Calculated properties

- TiTa2V2B6 (space group Cmmm, no. 65): r²SCAN nearest neighbours (B–B) 1.75 Å, nearest neighbours (V–B) 2.30 Å, nearest neighbours (Ta–B) 2.34 Å, nearest neighbours (Ti–B) 2.37 Å
- CaIrZnSn (space group C2/m): r²SCAN nearest neighbours (Ir–Zn) 2.52 Å, nearest neighbours (Ir–Sn) 2.68 Å, nearest neighbours (Ca–Ir) 3.01 Å
- Tl2U2Se5 (space group Cmce, no. 64): r2SCAN+rVV10 nearest neighbours (U–Se) 2.83 Å, nearest neighbours (Tl–Se) 3.22 Å
- K3Cu2PdBr9 (space group P-3m1): r2SCAN+U+rVV10 nearest neighbours (Cu–Br) 2.52 Å, nearest neighbours (Pd–Br) 2.54 Å, nearest neighbours (K–Br) 3.54 Å
- ScTaCo2 (space group P4/mmm, no. 123): r²SCAN nearest neighbours (Ta–Co) 2.62 Å, nearest neighbours (Sc–Co) 2.78 Å
- BeAsH (space group Pmc21, no. 26): r²SCAN nearest neighbours (Be–H) 1.43 Å, nearest neighbours (Be–As) 2.25 Å
- C16H18Cl2N2Pd (space group P-1, no. 2): r2SCAN+rVV10 nearest neighbours (H–C) 1.08 Å, nearest neighbours (N–C) 1.30 Å, nearest neighbours (C–C) 1.38 Å, nearest neighbours (N–Pd) 2.02 Å, nearest neighbours (Pd–Cl) 2.30 Å
- K2BaS12O12 (space group P2/c, no. 13): r²SCAN nearest neighbours (S–O) 1.45 Å, nearest neighbours (S–S) 2.04 Å, nearest neighbours (K–O) 2.70 Å, nearest neighbours (Ba–O) 2.72 Å
- RhSn2 (space group Cmce): r²SCAN nearest neighbours (Rh–Sn) 2.75 Å
- O'3-NaNiO2 (space group C2/m, no. 12): r2SCAN+U nearest neighbours (Ni–O) 1.90 Å, nearest neighbours (Na–O) 2.31 Å
- Ba3InSb2O9 (space group P-3m1, no. 164): r²SCAN nearest neighbours (Sb–O) 2.00 Å, nearest neighbours (In–O) 2.17 Å, nearest neighbours (Ba–O) 2.94 Å
- LiRh(SO4)2 (space group C2/m): r²SCAN nearest neighbours (S–O) 1.43 Å, nearest neighbours (Li–O) 1.97 Å, nearest neighbours (Rh–O) 2.02 Å